Computed values

Crystal	Space group	System	Theory	Remark	Formation energy [eV/atom]
SrAuO<sub>2</sub>	P4/mmm	-	RPA@r²SCAN	-	-1.52
TlH2SI	Pmma	-	r²SCAN+rVV10	-	-0.34
Cr<sub>3</sub>Al<sub>3</sub>C	Fd-3m	-	GGA-PBEsol	-	0.01
SrAg<sub>2</sub>Ga<sub>3</sub>	P6/mmm	-	PBEsol+D3(BJ)	-	-0.35
Fr2RbCrF6	Fm-3m	-	r²SCAN+U	-	-3.10
Ga<sub>7</sub>AlTeSe<sub>7</sub>	P3m1	-	r²SCAN+D3(BJ)	-	-0.65
CaZnAs	C2/m	-	r²SCAN	-	-0.90
BeSiAsP	Cc	-	r²SCAN+rVV10	-	-0.37
RbTlFeCrVO5(PO4)	Pnma	-	r²SCAN+U	-	-2.21
thortveitite-type Sc<sub>2</sub>Ge<sub>2</sub>O<sub>7</sub>	C2/m	-	AM05	doubtful: it includes the strain energy of another functional's geometry	-2.56
ordered Pd<sub>3</sub>Se<sub>0.5</sub>S<sub>0.5</sub>	Amm2	(1+1) SL	r²SCAN	-	-0.24
Ba<sub>8</sub>PdPt<sub>2</sub>Au	P2/m	-	r²SCAN	-	-0.62
CuScTe<sub>2</sub>	I-42d	-	HSE06	-	-0.83
AgCuHgPbSe<sub>4</sub>	I-4	-	r²SCAN+SOC	doubtful: it includes the strain energy of another functional's geometry	-0.24
Zr<sub>3</sub>IrAu<sub>2</sub>Zn<sub>3</sub>	P-62m	-	HSE06	-	-0.54
Ca2Zn4Ga3Si	P-4m2	-	r²SCAN	-	-0.35
ScIn2AuO6	P-1	-	vdW-DF-cx	-	-1.82
GdYIn2Al4	P4/mmm	1 + 1 superlattice	GGA-PBEsol	-	-0.43
Ba<sub>16</sub>Rh<sub>3</sub>Au<sub>5</sub>	Cm	-	r²SCAN	-	-0.45
Na<sub>3</sub>ReO<sub>4</sub>(OH)<sub>2</sub>	P2<sub>1</sub>/m	-	r²SCAN	-	-1.73
RhNiAl<sub>2</sub>	Cmmm	-	HSE06	doubtful: it relaxed to a cell whose proportions differ from the given one's by over 8%	-1.00
CaPb<sub>3</sub>Se<sub>4</sub>	Cmmm	-	r²SCAN+rVV10	-	-1.07
Pd4Pt5	Immm	-	r²SCAN	-	-0.03
RbLi2AgBr4	No. 121	-	r²SCAN+rVV10	-	-1.40